r²SCAN gives Fe3CrAs4 (Pm, monoclinic) a bulk modulus B of 74 GPa.
r²SCAN+rVV10 gives WK3S4 (Pnma, orthorhombic) a formation energy per atom of -1.16 eV per atom.
r²SCAN predicts that CaMgRhIn3 (Pmma) has a worst-axis ρ0λ of 29.5 ×10⁻¹⁶ Ω m².
r²SCAN+U gives MgGaMoO4 (Imma) (at 600 K) a phonon frequency below which 50% of the heat is carried for a grain size of 100 nm of 110 cm⁻¹ and a phonon frequency below which 90% of the heat is carried for a grain size of 100 nm of 238 cm⁻¹.
r²SCAN gives SrMg2Ga2N4 (Cm) an effective mass of holes in the b direction of 2.0 m_e, a hole effective mass at 3° from the a* axis of 2.0 m_e and a hole effective mass mh* at 3° from [001] of 3.6 m_e.
GAM predicts that In2Ga3As2Sb3 (R3m) has a lowest Γ-point phonon frequency excluding acoustic modes (imaginary reported as negative) of 28.29 cm⁻¹.
r²SCAN gives FeMnGe (P-3m1, trigonal) (evaluated at temperature T = 600 K) (remark: metallic, and in good metals electrons carry most of the heat; the lattice part leaves out scattering by electrons, so may be too high) an a-axis phonon thermal conductivity κph of 2.2 W m-1 K-1, a lattice contribution to the b-axis thermal conductivity of 2.2 W m-1 K-1 and a LTC along the c-axis of 1.4 W m-1 K-1.
r²SCAN + SOC gives CrNaK2Cl6 (Fm-3m, cubic) a MAE per unit volume of -0.0044 MJ/m³ and a magnetocrystalline anisotropy (MCA) of -0.0069 meV per magnetic atom.
r²SCAN predicts that Rb4Tc6S13 (C2/c) has a linear pressure coefficient of Eg of 8.7 meV/GPa, a calculated band-gap deformation potential dE_g/d ln V of -0.25 eV, a calculated volume deformation potential of the minimum direct band gap of -0.31 eV and a bulk modulus B of 28.2 GPa.
r²SCAN+rVV10 predicts that melt-quenched amorphous silicon magnesium boron oxynitride (Si0.69Mg0.23B0.08O1.603N0.084) (remark: a learned potential made the glass; this method failed its lab check; its conductivities tend to be low) has a vibrational thermal conductivity at 100 K in the Allen–Feldman model of 0.442 W m-1 K-1, a vibrational thermal conductivity at 150 K in the Allen–Feldman model of 0.630 W m-1 K-1, a vibrational thermal conductivity at 200 K in the Allen–Feldman model of 0.762 W m-1 K-1, a vibrational thermal conductivity at 250 K in the Allen–Feldman model of 0.855 W m-1 K-1, a vibrational thermal conductivity at 400 K in the Allen–Feldman model of 1.02 W m-1 K-1 and a vibrational thermal conductivity at 500 K in the Allen–Feldman model of 1.08 W m-1 K-1.
r²SCAN predicts that Ir2Cu3Zn4 (C2/m) has a mean Bader effective charge QB of Ir of -0.96 e, a mean Bader effective charge QB of Cu of 0.09 e and a mean Bader effective charge QB of Zn of 0.41 e.
r²SCAN predicts that CdPt3O6 (Cmmm) has an electron–LO-phonon coupling constant αe of 0.832, a polaronic binding energy of a conduction electron of 28 meV, a polaron mass for electrons of 3.3 m_e and an average LO phonon energy of 33 meV.